r2SCAN gives the orthorhombic GaInTe(0 0 1) surface (Imma, orthorhombic) an E$_{vac}$ − E$_{F}$ of 3.99 eV.